First-principles data

Gd17Bi7O36 (space group P3m1) / DFT (r2SCAN) / unit cell volume: 874.2 Å³ / number of formula units Z: 1 / volume per atom: 14.57 Å³
LaSc₂NO₂ (space group P3̄m1) / DFT-LDA / cell volume (Z = 1): 73.61 Å³
intermetallic Li₄Mg₂PbSn (space group R3̄m) / DFT (r2SCAN) / conventional cell volume (hexagonal axes, Z = 3): 455.3 Å³
Sc₂O₃ (scandium oxide) (space group R3m) / DFT (PBEsol) / unit cell volume (hexagonal axes): 180.9 Å³ / number of atoms in the cell: 15
intermetallic InCu (space group P6₃/mmc) / HSE03 / volume of the unit cell: 77.15 Å³ / number of atoms in the cell: 4
Rh₂GeS₃ (space group P2₁) / DFT (PBE) / conventional cell volume (12 atoms): 192.6 Å³
intermetallic IrCu₃Ag₂ (space group P3̄m1) / hybrid DFT (HSE06) / unit cell volume: 85.53 Å³ / number of formula units Z: 1
Mn₂Fe₇Si₃ (manganese iron silicide) (space group Cmcm) / DFT (r2SCAN) / unit cell volume (Z = 4): 562.6 Å³